Calculated properties

Formula & Space group & Method & Result \\
\hline
rhombohedral MgIn12Bi6 & R-3m, rhombohedral & r2SCAN+rVV10 & states at Fermi level with spin-orbit coupling 0.54 per eV per atom \\
CaCrOTe2 & C2/m & DFT (r2SCAN) & states at Fermi level with spin-orbit coupling 0.32 per eV per atom \\
HfCu6Al & Pmm2 & DFT (r2SCAN) & states at Fermi level with spin-orbit coupling 0.37 per eV per atom; cohesive energy with spin-orbit coupling 4.24 eV/atom \\
monoclinic Ca3Au4Si2 & C2/m, monoclinic & DFT (r2SCAN) & states at Fermi level with spin-orbit coupling 0.42 per eV per atom \\